monoclinic Ni5IrSe12 (space group C2/m, #12) | r²SCAN+rVV10 | energy above the convex hull: 18 meV/atom | E_coh: 3.93 eV atom⁻¹ | density of states at the Fermi level: 0.21 per eV per atom | γ_bare: 9.2 mJ/(mol K²) | mass density: 6.92 g cm⁻³ | E_form (SOC): -0.340 eV atom⁻¹
RuPtAl2 (space group P4/mmm) | PBEsol+DMFT | Sommerfeld coefficient: 1.464 mJ/(mol K²)
cubic MnRh3 (space group Pm-3m, #221) | r2SCAN | energy above the convex hull: 6 meV/atom | E_coh: 5.11 eV atom⁻¹ | density of states at the Fermi level: 1.02 per eV per atom | γ_bare: 9.60 mJ/(mol K²) | mass density: 11.01 g cm⁻³
orthorhombic Cs2Te2 (space group Pbam, #55) | r²SCAN, harmonic | first phonon band gap edge ratio from r2SCAN (upper/lower, 1 when there is no gap): 1.82 | zero-point energy (r2SCAN): 11.9 meV/atom | S_vib(298 K, r2SCAN): 230.4 J/(mol K)
amorphous (In0.7Ga0.3)2O3 | r²SCAN+rVV10 (remark: a learned potential made the glass) | vibrational entropy at 300 K: 2.61 k_B per atom | zero-point energy (ZPE): 63.1 meV/atom
orthorhombic Ti6Pd5Sn (space group Immm, #71) | r2SCAN | energy above the convex hull: 36 meV/atom | E_coh: 4.84 eV atom⁻¹ | density of states at the Fermi level: 0.85 per eV per atom | γ_bare: 24.1 mJ/(mol K²) | mass density: 8.09 g cm⁻³ | E_form (SOC): -0.513 eV atom⁻¹
FePt2O6 (space group P-31m) | r2SCAN | phonon entropy S_ph(50 K): 9.9 J/(mol K) | phonon entropy S_ph(100 K): 37.8 J/(mol K) | phonon entropy S_ph(200 K): 103.5 J/(mol K) | phonon entropy S_ph(298 K): 162.9 J/(mol K) | phonon entropy S_ph(600 K): 296.1 J/(mol K) | phonon entropy S_ph(1000 K): 405.0 J/(mol K)
rhombohedral PbCdSTe (space group R3m, #160) | PBEsol | lowest q = 0 optical phonon frequency ν_opt (minus sign if imaginary): 39.01 cm⁻¹ | α_V/3 (300 K): 17.08 10⁻⁶/K | mode-averaged Grüneisen parameter at T = 300 K: 0.824 | C_p at 300 K: 97.76 J/(mol K) | 298.15 K entropy: 186.48 J/(mol K)
NbFeIrNi (space group Pmmm), -3% biaxial strain in the (001) plane | PBEsol+DMFT | Sommerfeld coefficient: 16.548 mJ/(mol K²)
tetragonal Mg3BN3 (space group P4/mmm, #123), P = 5 GPa | PBEsol | 298.15 K entropy: 101.99 J/(mol K)
orthorhombic TiZr2N (space group Immm, #71) | PBEsol+DMFT | Sommerfeld coefficient: 8.000 mJ/(mol K²)
monoclinic Zr2Rh3Zn2 (space group C2/m, #12) | r2SCAN | energy above the convex hull: 76 meV/atom | E_coh: 5.10 eV atom⁻¹ | density of states at the Fermi level: 0.39 per eV per atom | γ_bare: 6.51 mJ/(mol K²) | mass density: 9.04 g cm⁻³
tetragonal CoIrZn (space group I4mm, #107) | r2SCAN | energy above the convex hull: 101 meV/atom | E_coh: 4.50 eV atom⁻¹ | density of states at the Fermi level: 0.39 per eV per atom | γ_bare: 2.73 mJ/(mol K²) | mass density: 13.67 g cm⁻³ | E_form (SOC): -0.057 eV atom⁻¹
cubic PdInTe (space group F-43m, #216) | r2SCAN | energy above the convex hull: 140 meV/atom | E_coh: 3.28 eV atom⁻¹ | density of states at the Fermi level: 0.45 per eV per atom | γ_bare: 3.18 mJ/(mol K²) | mass density: 8.06 g cm⁻³ | E_form (SOC): -0.349 eV atom⁻¹
L12 TiPt3 (space group Pm-3m, #221) | PBEsol+DMFT | Sommerfeld coefficient: 2.980 mJ/(mol K²)
rhombohedral La2Fe3Ni (space group R-3m, #166) | r2SCAN | energy above the convex hull: 238 meV/atom | E_coh: 4.29 eV atom⁻¹ | density of states at the Fermi level: 1.11 per eV per atom | γ_bare: 15.66 mJ/(mol K²) | mass density: 7.84 g cm⁻³